Calculated properties

formula & symmetry & functional & pressure derivative of the band gap [meV/GPa] & calculated dE_g/d ln V [eV] & calculated slope of the minimum direct gap vs. ln(V/V$_{0}$) [eV] & volume dependence of the magnetic moment, ∂ln m/∂ln V & hydrostatic bulk modulus [GPa] \\
\hline
Sr2NbMoO6 & C2/m & r²SCAN+U & -16.4 & 2.77 & 2.27 & 0.26 & 169 \\